Simulation summary

HSE06 hybrid DFT run on Ba2AmZrO6 (P4/mmm) finished: theoretical energy band gap = 2.51 eV